{"compound": "K2NiSb2", "space_group": "Cmmm", "method": "DFT-r2SCAN", "formation energy [eV/atom]": -0.33}
{"compound": "LiSr4N2F3", "space_group": "C2/m", "method": "DFT-r2SCAN", "formation energy [eV/atom]": -2.28}
{"compound": "IrCdGe", "space_group": "P4/nmm", "system": "without spin polarization", "method": "DFT-r2SCAN", "formation energy [eV/atom]": -0.15}
{"compound": "NiRuAl2", "space_group": "Fm-3m", "method": "DFT-r2SCAN", "formation energy [eV/atom]": -0.73}
{"compound": "NbCrSi", "space_group": "P-62m", "method": "DFT-PBE", "formation energy [eV/atom]": -0.51}
{"compound": "Ca2CrWO6", "space_group": "C2/m", "method": "DFT-r2SCAN", "formation energy [eV/atom]": -2.79}
{"compound": "Ag6S5", "space_group": "P1", "method": "DFT-r2SCAN", "formation energy [eV/atom]": 0.03}
{"compound": "LaIr5PbB2", "space_group": "R-3m", "system": "no spin", "method": "DFT-r2SCAN", "formation energy [eV/atom]": -0.42}
{"compound": "Ba3Mn4Rh2As6", "space_group": "I4/mmm", "method": "DFT-r2SCAN", "formation energy [eV/atom]": -0.97}
{"compound": "rock-salt TiC", "method": "DFT-PBE", "formation energy [eV/atom]": -0.89, "experiment": "formation enthalpy -186 kJ/mol (298 K, calorimetry)"}
{"compound": "K2ZnF4", "space_group": "I4/mmm", "method": "PBE0", "formation energy [eV/atom]": -2.75}
{"compound": "W2RhAl5", "space_group": "P4/mmm", "method": "PET-MAD-S 1.6 (machine-learned potential)", "formation energy [eV/atom]": -0.14}
{"compound": "Cs2FeInF6", "space_group": "Fm-3m", "method": "DFT-r2SCAN", "formation energy [eV/atom]": -2.67}
{"compound": "Ca4IrN3", "space_group": "C2/m", "method": "r²SCAN+rVV10", "formation energy [eV/atom]": -0.89}
{"compound": "La3Mg", "space_group": "Pm-3m", "method": "DFT-PBE", "formation energy [eV/atom]": -0.03}
{"compound": "Hf2ZrCN2", "space_group": "P3m1", "method": "DFT (LDA)", "remark": "doubtful: it includes the strain energy of another functional's geometry", "formation energy [eV/atom]": -1.80}
{"compound": "LiLa2NbO6", "space_group": "P2_1/c", "method": "DFT-PBE", "formation energy [eV/atom]": -3.05}
{"compound": "Rb2GaCrI6", "space_group": "P-1", "method": "DFT-r2SCAN", "formation energy [eV/atom]": -1.00}
{"compound": "PdSb2", "space_group": "Fm-3m", "method": "DFT-r2SCAN", "formation energy [eV/atom]": -0.22}
{"compound": "Co3PdPtCu", "space_group": "C2", "method": "DFT-r2SCAN", "formation energy [eV/atom]": 0.01}
{"compound": "BaAs2P", "space_group": "C2/m", "method": "r²SCAN+rVV10", "formation energy [eV/atom]": -0.80}
{"compound": "K4CaU3O12", "space_group": "Im-3m", "method": "DFT-r2SCAN", "formation energy [eV/atom]": -3.06}
{"compound": "La2Cu5Zn12", "space_group": "R-3m", "method": "DFT-r2SCAN", "formation energy [eV/atom]": -0.26}
{"compound": "Sr2CuO2Cl2", "space_group": "I4/mmm", "method": "DFT-r2SCAN", "formation energy [eV/atom]": -2.38}